First-principles data

1. Mn4FeAl5 [P4/mmm]: HSE06 (remark: doubtful: it includes the strain energy of another functional's geometry) formation energy from the elements 0.0 eV/atom
2. LiBa4Ga5Se12 [P-421c]: r2SCAN+D4 formation energy from the elements -1.4 eV/atom
3. BaAg$_{3}$Sb$_{2}$ [No. 12]: r2SCAN+rVV10 formation energy from the elements -0.5 eV/atom